Simulation summary

crystal, symmetry, theory, remark, ratio of bulk modulus to shear modulus, compressional wave velocity [km/s], transverse elastic wave velocity v_t [km/s], average elastic wave velocity v_m [km/s], θ_Debye [K], lower limit of lattice thermal conductivity [W m-1 K-1]
double perovskite Sr2NiTeO6, C2/m, r²SCAN+U, -, 3.00, 5.81, 2.79, 3.14, 404, 1.2
chromium monophosphide, Pnma, DFT-r2SCAN, "metallic, and in good metals electrons carry most of the heat", 0.93, 6.51, 4.33, 4.73, 585, 1.5
LaCuAu4Ga2, R-3m, DFT-r2SCAN, "metallic, and in good metals electrons carry most of the heat", 3.84, 3.38, 1.49, 1.68, 187, 0.50
KLa5V2O13, C2/m, DFT-r2SCAN, -, 2.56, 5.38, 2.73, 3.06, 362, 0.96
Ti3GaCN, P-3m1, DFT-r2SCAN, "metallic, and in good metals electrons carry most of the heat", 1.36, 8.13, 4.96, 5.48, 709, 1.9
ZrRhGa5, P4/mmm, DFT-r2SCAN, "metallic, and in good metals electrons carry most of the heat", 2.25, 4.98, 2.63, 2.94, 341, 0.87
Na2Pb2US6, C2/m, r²SCAN+rVV10, -, 1.87, 3.28, 1.83, 2.04, 206, 0.45
Pb2NbO2(SeO3)2Cl, P2_1, DFT-r2SCAN, -, 1.51, 3.43, 2.04, 2.25, 262, 0.64
LiBiHfS4, Imma, DFT-r2SCAN, -, 1.95, 3.92, 2.16, 2.41, 250, 0.56
HfPtGa, P-62c, DFT-r2SCAN, "metallic, and in good metals electrons carry most of the heat", 2.04, 4.56, 2.48, 2.77, 319, 0.79
KTiPSe5, C2/m, r²SCAN+rVV10, -, 2.27, 2.80, 1.48, 1.65, 163, 0.35
GdNiC2, Amm2, DFT-r2SCAN, "metallic, and in good metals electrons carry most of the heat", 1.61, 6.07, 3.54, 3.92, 504, 1.4
Ba4Pt2Ga3, C2/m, DFT-r2SCAN, "metallic, and in good metals electrons carry most of the heat", 2.23, 2.76, 1.46, 1.63, 156, 0.33
La12Ni6In, Im-3, DFT-r2SCAN, "metallic, and in good metals electrons carry most of the heat", 3.24, 2.96, 1.38, 1.56, 152, 0.34
Li2AcRhH8, P-3m1, DFT-r2SCAN, -, 1.40, 4.54, 2.75, 3.04, 421, 1.2
MnCuAuZn, F-43m, DFT-r2SCAN, "metallic, and in good metals electrons carry most of the heat", 5.70, 3.77, 1.42, 1.61, 197, 0.62